TM predicts that In3Rh2Zr3 in P-62m, hexagonal has a volume of the conventional unit cell (Z = 1) of 158.0 Å³ and a volume per atom of 19.74 Å³.
r²SCAN predicts that Hf4GaSiC2 in P-6m2 has a cell volume V (8 atoms) of 126.6 Å³.
OFR2 gives LuScAsTe in R3m a unit cell volume (hexagonal axes) of 281.7 Å³, a number of formula units Z of 3 and a volume per atom of 23.47 Å³.
GGA-PBEsol gives Ru4Zr2HfGe4 in Immm, orthorhombic a unit-cell volume of 355.7 Å³ and a number of formula units Z of 2.
r2SCAN+D3(BJ) predicts that Ce2GeBr2 in P-3m1, trigonal (remark: doubtful: the cell isn't fully relaxed) has a volume of the unit cell (Z = 1) of 156.9 Å³.
r2SCAN+rVV10 gives W2Ta14Sb in I4/mmm, tetragonal a unit cell volume of 603.2 Å³ and a number of formula units Z of 2.
PET-OMAD-S (machine-learned potential) gives Ga6NSb3As2 in Pm a unit-cell volume of 279.3 Å³ and a number of formula units Z of 1.
HSE predicts that HgNa2Cs2P2 in R-3m, rhombohedral has a conventional cell volume (hexagonal axes) of 766.9 Å³ and a number of atoms in the cell of 21.
GGA-PBE predicts that Ba2AgTeO6 in I4/m, tetragonal has a cell volume (20 atoms) of 306.6 Å³ and a volume per atom of 15.33 Å³.
HSE12 gives Ag3Pt6Ru in P3m1, trigonal a volume of the conventional unit cell of 154.7 Å³, a number of formula units Z of 1 and a volume per atom of 15.47 Å³.
r²SCAN gives Cs3Li2Tl5O10 in P3m1 a volume of the conventional unit cell of 324.2 Å³, a number of atoms in the cell of 20 and a volume per atom of 16.21 Å³.
r2SCAN+rVV10 predicts that ScSrLiTe3 in Cmcm, orthorhombic has a volume of the conventional unit cell of 679.7 Å³, a number of formula units Z of 4 and a volume per atom of 28.32 Å³.
rev-vdW-DF2 predicts that zirconium tin carbide MAX phase has a volume of the conventional unit cell of 143.3 Å³ and a number of atoms in the cell of 8.
DFT-LDA gives PdZr2H2 in I4/mmm, tetragonal a volume of the unit cell of 122.7 Å³ and a number of atoms in the cell of 10.
optB88-vdW gives strontium nitride in R-3c, rhombohedral a cell volume (hexagonal axes) of 689.0 Å³ and a number of atoms in the cell of 30.
DFT-LDA predicts that Pb7S3Se4 in R3m, rhombohedral has a volume of the conventional unit cell (hexagonal axes) of 1089 Å³ and a number of formula units Z of 3.